First-principles data

## TlMnSnBr6 (P312)
r²SCAN+U+rVV10 results
effective mass of electrons: 12.00 m_e

## trigonal CaZn$_5$O$_6$ (P31m)
LDA results
effective mass of electrons: 0.22 m_e

## tetragonal CuGa$_3$P$_2$Se$_2$ (P-4m2)
HSE results
effective mass of electrons: 0.13 m_e

## monoclinic K$_3$La(AsO$_4$)$_2$ (P2$_1$)
r²SCAN results
effective mass of electrons: 0.53 m_e

## triclinic CaMg$_5$(CO$_3$)(PO$_4$)$_3$(OH) (P-1)
r²SCAN+rVV10 results
effective mass of electrons: 0.56 m_e

## triclinic HfZr$_2$PtSe$_8$ (P1)
r²SCAN+D3(BJ) results
effective mass of electrons: 0.76 m_e

## Zn3Ta2O8 (C2/c)
r²SCAN results
effective mass of electrons: 0.85 m_e

## monoclinic CsClF$_2$ (C2/m)
r²SCAN results
effective mass of electrons: 1.58 m_e

## orthorhombic Zn$_2$SiO$_4$ (Cmmm)
GGA-PBEsol results
effective mass of electrons: 0.26 m_e

## monoclinic NiRe$_2$O$_8$ (C2/m)
r²SCAN+U+rVV10 results
effective mass of electrons: 4.10 m_e

## rhombohedral Cs$_3$AuS$_2$ (R-3c)
r²SCAN+rVV10 results
effective mass of electrons: 0.57 m_e

## trigonal Cs$_3$Ag$_2$CdF$_9$ (P-3m1)
r²SCAN results
effective mass of electrons: 1.10 m_e

## rhombohedral TiPdPtTe$_3$Se$_3$ (R3)
r²SCAN results
remark: doubtful: the gap is so narrow that the bands may be inverted
effective mass of electrons: 0.88 m_e

## NaLaTi2O6 (C2/m)
HSE results
effective mass of electrons: 1.17 m_e

## tetragonal BaSrMn$_2$O$_5$ (P4/mmm)
r²SCAN+U results
effective mass of electrons: 1.10 m_e

## orthorhombic NaOH (Pbcm)
r²SCAN results
effective mass of electrons: 0.46 m_e

## monoclinic LuTaO$_4$ (C2/m)
SOGGA11 results
effective mass of electrons: 1.04 m_e

## monoclinic BaLa$_2$RuO$_7$ (P2$_1$/c)
r²SCAN results
effective mass of electrons: 22.00 m_e

## trigonal GaSiO$_3$ (P-31m)
HSE06 with spin-orbit coupling where it matters, over all directions results
effective mass of electrons: 0.42 m_e

## triclinic Li$_2$AgTaSeS$_3$ (P1)
r²SCAN results
remark: doubtful
effective mass of electrons: 3.87 m_e

## orthorhombic Sr$_2$Ga$_2$S$_5$ (Pbca)
r²SCAN results
effective mass of electrons: 0.80 m_e

## orthorhombic K$_2$AgVS$_4$ (Fddd)
r²SCAN+rVV10 results
effective mass of electrons: 4.90 m_e

## triclinic C$_{28}$H$_{30}$N$_4$O$_{14}$S$_2$ (P-1)
r²SCAN+rVV10 results
effective mass of electrons: 15.00 m_e

## monoclinic BaCdPuO$_5$ (C2/c)
r²SCAN results
effective mass of electrons: 10.00 m_e

## triclinic NaW$_6$CCl$_{18}$ (P1)
r²SCAN+U+rVV10 results
effective mass of electrons: 17.00 m_e

## monoclinic CdSn$_2$ZnO$_4$ (Pm)
rSCAN results
effective mass of electrons: 0.27 m_e

## CsLiTe (P4/nmm)
GGA-PBEsol results
remark: doubtful
effective mass of electrons: 0.69 m_e

## monoclinic BiBrCl$_4$ (C2/c)
r²SCAN+rVV10 results
effective mass of electrons: 1.80 m_e

## C28H14O6 (P21/c), at 2 GPa
r²SCAN+D3(BJ) results
effective mass of electrons: 2.06 m_e

## cubic NiAlCr$_4$S$_8$ (F-43m)
r²SCAN results
effective mass of electrons: 2.10 m_e

## rhombohedral MgCdO$_2$ (R-3m)
HSE06 with spin-orbit coupling where it matters, over all directions results
effective mass of electrons: 0.27 m_e

## ZrTiSn2S8 (C2/m)
r²SCAN results
effective mass of electrons: 0.27 m_e